Simulation summary

Pd4 Sb3 Sr2 (space group Cmce, #64)
functional: DFT (r2SCAN)
formation energy per atom: -0.8 eV per atom

double perovskite Sr2YSbO6, Li_Sr defect
functional: r²SCAN with HSE06 band edges
number of unpaired electrons in the +1 charge state: 0.00
number of unpaired electrons in the 0 charge state: 1
number of unpaired electrons in the -1 charge state: 0.00

O8 V1 W2 Y1 (space group P2/c, #13)
functional: r²SCAN+U
stiffness coefficient c11: 293 GPa
stiffness coefficient c12: 101 GPa
stiffness coefficient c13: 165 GPa
stiffness coefficient c22: 226 GPa
stiffness coefficient c23: 155 GPa
stiffness coefficient c33: 260 GPa

Be1 Cs1 F3 (space group Pnma, #62)
functional: DFT (r2SCAN)
average volume of cesium atoms by Bader partitioning: 36.4 Å^3
average volume of beryllium atoms by Bader partitioning: 1.3 Å^3
average volume of fluorine atoms by Bader partitioning: 16.8 Å^3

ScInAl (space group P-6m2)
functional: DFT (r2SCAN)
bulk modulus B_0: 80 GPa

trigonal CaMg2As2(10-11)/tetragonal InGaP2(100) [zincblende (110)] interface
functional: r²SCAN+rVV10
work of separation W_sep: 0.60 J m⁻²
shortest interatomic distance across the interface: 2.51 Å
interfacial dipole: -1.25 eV

In2 Se2 Te1 (space group C2/m, #12), hole-type charge carriers
functional: r²SCAN+SOC
remark: The undoped crystal's own electrons and holes change the coefficient by 10 μV/K or more up to 10¹⁸ per cm³ at 600 K and up to 10¹⁹ at 900 K, and the second set's often at heavier doping and lower temperature too. Those values, of which some even have their sign reversed, hang on the gap, and on giving electrons and holes the same relaxation time. r2SCAN usually makes a gap too narrow. HSE06 gives these bands a gap of 0.91 eV
Seebeck coefficient α for a doping density of 1e+18/cm³ at 300 K: 534 μV/K
Seebeck coefficient α for a doping density of 1e+19/cm³ at 300 K: 336 μV/K
Seebeck coefficient α for a doping density of 1e+20/cm³ at 300 K: 139 μV/K

C22H22Cl2S2 (space group P-1, #2)
functional: r²SCAN+rVV10
bulk modulus B_0: 13 GPa